Computed values

Formula  Space group  System  Method  Remark  Result
orthorhombic ZnGaON  Pmc21  -  DFT (r2SCAN)  -  frequency of the strongest IR mode 414 1/cm; infrared intensity IIR of the strongest IR-active phonon 698 km/mol; ΣI_IR 2716 km/mol; highest infrared-active longitudinal optical mode frequency 751 1/cm
rhombohedral Au4Zn2AlSn  R-3m  119Sn Mössbauer spectrum  DFT (r2SCAN)  -  tin isomer shift referenced to SnO2 or CaSnO3 2.74 mm/s; Sn Mössbauer ΔEQ -0.92 mm/s; EFG Vzz (Sn) 11.1 ×10²¹ V/m²; EFG asymmetry (Sn) 0.00
tetragonal La4CuAg3  P4/mmm  -  DFT (r2SCAN)  -  formation energy from the elements -0.22 eV atom⁻¹
CsLaSiS4  P21/m  -  r2SCAN+rVV10  -  size of the La NMR quadrupolar coupling CQ 44.7 MHz; highest ν_NQR(La) 8.63 MHz; EFG Vzz (Si) -1.18 ×10²¹ V/m²; EFG asymmetry (Si) 0.26
La5Ga5Al2  C2/m  -  DFT (r2SCAN)  -  EFG Vzz (Al) -0.69 ×10²¹ V/m²; EFG asymmetry (Al) 0.33; size of the Al NMR quadrupolar coupling CQ 2.44 MHz; highest ν_NQR(Al) 0.717 MHz
hexagonal LaAu4Zn6  P-6m2  -  DFT (r2SCAN)  metallic, and in good metals electrons carry most of the heat  ratio of bulk modulus to shear modulus 5.26; longitudinal sound velocity 3.45 km/s; transverse elastic wave velocity vt 1.34 km/s; average sound velocity 1.52 km/s; θ_Debye 173 K; κL,min 0.50 W/(m K)
MgCuAg2  I-4m2  -  DFT (r2SCAN)  -  average Bader volume of Mg 5.8 Å3; average Bader volume of Cu 16.4 Å3; average Bader volume of Ag 20.8 Å3
MgCd2ZnTe4  I-4  -  r2SCAN and r2SCAN+rVV10  signs depend on the cell's orientation  bare electronic contribution to r63 3.57 pm/V; bare electronic contribution to r41 3.61 pm/V; bare electronic contribution to r51 0.11 pm/V; bare electronic contribution to r13 0.11 pm/V